Computed values

tetragonal B2 La2 N2 Ni1 Rh1 (P-4m2, No. 115)
functional: r2SCAN meta-GGA
stiffness coefficient c11: 243 GPa
stiffness coefficient c12: 127 GPa
stiffness coefficient c13: 126 GPa
stiffness coefficient c33: 271 GPa
stiffness coefficient c44: 71.8 GPa
stiffness coefficient c66: 117 GPa

gillespite II (BaFeSi4O10)
functional: r²SCAN+U
stiffness coefficient c44: 29.8 GPa
stiffness coefficient c55: 15.2 GPa
stiffness coefficient c66: 52.2 GPa

trigonal F1 P1 Si1 (P3m1, No. 156)
functional: r²SCAN+rVV10
stiffness coefficient c11: 146 GPa
stiffness coefficient c12: 27.6 GPa
stiffness coefficient c13: 5.4 GPa
stiffness coefficient c33: 24.1 GPa
stiffness coefficient c44: 6.4 GPa
stiffness coefficient c14: 1.0 GPa

BaPtSb2 (P2/m)
functional: r²SCAN+rVV10
stiffness coefficient c46: -30.1 GPa

orthorhombic S4 Sc6 Zn1 (Cmcm, No. 63)
functional: r2SCAN meta-GGA
stiffness coefficient c44: 40.2 GPa
stiffness coefficient c55: 54.6 GPa
stiffness coefficient c66: 84.2 GPa

antifluorite Li2Se
functional: r2SCAN meta-GGA
stiffness coefficient c11: 70.6 GPa
stiffness coefficient c12: 17.7 GPa
stiffness coefficient c44: 30.0 GPa

monoclinic Au5 Ge3 Sr4 (Cm, No. 8)
functional: r2SCAN meta-GGA
stiffness coefficient c46: -1.5 GPa

cubic Ba2 Sc1 Se6 Ta1 (Fm-3m, No. 225)
functional: r²SCAN+rVV10
stiffness coefficient c11: 119 GPa
stiffness coefficient c12: 39.6 GPa
stiffness coefficient c44: 28.7 GPa

tetragonal Ag1 Ni3 Sn4 Y2 (P-4m2, No. 115)
functional: r2SCAN meta-GGA
stiffness coefficient c11: 155 GPa
stiffness coefficient c12: 60.1 GPa
stiffness coefficient c13: 89.6 GPa
stiffness coefficient c33: 139 GPa
stiffness coefficient c66: 34.8 GPa

monoclinic Ni1 Si2 Sr2 (C2/m, No. 12)
functional: r2SCAN meta-GGA
stiffness coefficient c55: 30.7 GPa
stiffness coefficient c66: 19.7 GPa
stiffness coefficient c15: 6.7 GPa
stiffness coefficient c25: 9.6 GPa
stiffness coefficient c35: -15.4 GPa

tetragonal Ge2 La1 Mg2 (P4/mmm, No. 123)
functional: r2SCAN meta-GGA
stiffness coefficient c11: 128 GPa
stiffness coefficient c12: 43.0 GPa
stiffness coefficient c13: 22.3 GPa
stiffness coefficient c33: 160 GPa
stiffness coefficient c44: 40.4 GPa
stiffness coefficient c66: 57.7 GPa

monoclinic Cu3 Ga2 O18 Se6 (P2_1/c, No. 14)
functional: r2SCAN meta-GGA
stiffness coefficient c11: 150 GPa
stiffness coefficient c12: 40.8 GPa
stiffness coefficient c13: 49.9 GPa
stiffness coefficient c22: 81.3 GPa
stiffness coefficient c23: 35.3 GPa
stiffness coefficient c33: 87.7 GPa

triclinic C8H11N4NaO8 (P-1, No. 2)
functional: r²SCAN+rVV10
stiffness coefficient c24: -1.8 GPa
stiffness coefficient c25: 0.5 GPa
stiffness coefficient c26: -0.8 GPa
stiffness coefficient c34: -10.8 GPa
stiffness coefficient c35: 3.3 GPa
stiffness coefficient c36: -0.5 GPa

monoclinic Ag2 Cr3 Nb1 S8 (C2, No. 5)
functional: r2SCAN meta-GGA
stiffness coefficient c46: 9.4 GPa

monoclinic Al11 Ir1 La1 (C2/m, No. 12)
functional: r2SCAN meta-GGA
stiffness coefficient c46: -15.5 GPa

AuOCl (R-3)
functional: r2SCAN meta-GGA
stiffness coefficient c11: 85.3 GPa
stiffness coefficient c12: 43.0 GPa
stiffness coefficient c13: 40.4 GPa
stiffness coefficient c33: 70.7 GPa
stiffness coefficient c44: 25.8 GPa
stiffness coefficient c14: -13.3 GPa

monoclinic Nb5 Rh2 Ta4 (C2/m, No. 12)
functional: r2SCAN meta-GGA
stiffness coefficient c46: -2.8 GPa

tetragonal Ge1 Rh2 Si1 Y1 (I4mm, No. 107)
functional: r2SCAN meta-GGA
stiffness coefficient c11: 249 GPa
stiffness coefficient c12: 121 GPa
stiffness coefficient c13: 100 GPa
stiffness coefficient c33: 245 GPa
stiffness coefficient c44: 84.9 GPa
stiffness coefficient c66: 117 GPa

triclinic La5 Mn1 O16 Os3 (P-1, No. 2)
functional: r²SCAN+U
stiffness coefficient c45: 2.8 GPa
stiffness coefficient c46: 0.3 GPa
stiffness coefficient c56: 3.7 GPa

hexagonal Ag1 Sb2 Zr6 (P-62m, No. 189)
functional: r2SCAN meta-GGA
stiffness coefficient c11: 198 GPa
stiffness coefficient c12: 82.9 GPa
stiffness coefficient c13: 86.9 GPa
stiffness coefficient c33: 150 GPa
stiffness coefficient c44: 69.9 GPa

monoclinic Bi1 O4 Ru1 (C2/c, No. 15)
functional: r2SCAN meta-GGA
stiffness coefficient c46: -21.1 GPa

triclinic C4H11AuBIN2 (P-1, No. 2)
functional: r²SCAN+rVV10
stiffness coefficient c24: 11.0 GPa
stiffness coefficient c25: -3.0 GPa
stiffness coefficient c26: -5.1 GPa
stiffness coefficient c34: 2.5 GPa
stiffness coefficient c35: -1.8 GPa
stiffness coefficient c36: -3.2 GPa

orthorhombic Co2 Sc7 Te2 (Imm2, No. 44)
functional: r2SCAN meta-GGA
stiffness coefficient c44: 29.8 GPa
stiffness coefficient c55: 34.4 GPa
stiffness coefficient c66: 47.4 GPa

monoclinic Ba3 P1 Te1 (P2_1/m, No. 11)
functional: r²SCAN+rVV10
stiffness coefficient c11: 42.7 GPa
stiffness coefficient c12: 21.1 GPa
stiffness coefficient c13: 16.8 GPa
stiffness coefficient c22: 54.3 GPa
stiffness coefficient c23: 12.4 GPa
stiffness coefficient c33: 51.0 GPa

rhombohedral Mo2 Nb3 Ta2 (R-3m, No. 166)
functional: r2SCAN meta-GGA
stiffness coefficient c11: 261 GPa
stiffness coefficient c12: 185 GPa
stiffness coefficient c13: 166 GPa
stiffness coefficient c33: 310 GPa
stiffness coefficient c44: 71.6 GPa
stiffness coefficient c14: -27.0 GPa

monoclinic Bi3 Sc1 Sr3 (C2/m, No. 12)
functional: r²SCAN+rVV10
stiffness coefficient c44: 12.9 GPa
stiffness coefficient c55: 15.9 GPa
stiffness coefficient c66: 8.3 GPa
stiffness coefficient c15: -2.6 GPa
stiffness coefficient c25: 2.7 GPa
stiffness coefficient c35: 3.0 GPa

triclinic C18H16Cl2N2O10 (P-1, No. 2)
functional: r²SCAN+rVV10
stiffness coefficient c11: 18.5 GPa
stiffness coefficient c12: 7.2 GPa
stiffness coefficient c13: 7.2 GPa
stiffness coefficient c22: 23.3 GPa
stiffness coefficient c23: 10.3 GPa
stiffness coefficient c33: 39.0 GPa

Ba3Zn4Ga2 (C2/m)
functional: r2SCAN meta-GGA
stiffness coefficient c11: 46.3 GPa
stiffness coefficient c12: 28.7 GPa
stiffness coefficient c13: 29.4 GPa
stiffness coefficient c22: 53.1 GPa
stiffness coefficient c23: 25.0 GPa
stiffness coefficient c33: 48.9 GPa

monoclinic Ca5 N2 S2 (C2/m, No. 12)
functional: r2SCAN meta-GGA
stiffness coefficient c11: 112 GPa
stiffness coefficient c12: 49.2 GPa
stiffness coefficient c13: 33.7 GPa
stiffness coefficient c22: 116 GPa
stiffness coefficient c23: 61.3 GPa
stiffness coefficient c33: 88.3 GPa

Zr4SiC2P (P-6m2)
functional: r2SCAN meta-GGA
stiffness coefficient c11: 295 GPa
stiffness coefficient c12: 85.4 GPa
stiffness coefficient c13: 107 GPa
stiffness coefficient c33: 314 GPa
stiffness coefficient c44: 130 GPa

rhombohedral O24 P6 Sn1 Ta3 (R3, No. 146)
functional: r2SCAN meta-GGA
stiffness coefficient c11: 150 GPa
stiffness coefficient c12: 33.5 GPa
stiffness coefficient c13: 53.4 GPa
stiffness coefficient c33: 69.7 GPa
stiffness coefficient c44: 57.0 GPa
stiffness coefficient c14: -11.8 GPa

monoclinic Ba2 O15 P5 Rb1 (Pc, No. 7)
functional: r2SCAN meta-GGA
stiffness coefficient c11: 73.0 GPa
stiffness coefficient c12: 24.5 GPa
stiffness coefficient c13: 31.4 GPa
stiffness coefficient c22: 67.2 GPa
stiffness coefficient c23: 33.4 GPa
stiffness coefficient c33: 62.7 GPa